DFT results

1. Gd3Al5O12 [Ia-3d], interstitial P: r²SCAN (remark: with the framework broken) binding energy of one added P atom -7.79 eV
2. Hf$_5$N$_6$Sc [#12], interstitial P atom: r²SCAN (remark: with one N atom pushed out of its site) binding energy of one added P atom -5.97 eV, volume that one added P atom takes up 21.2 Å³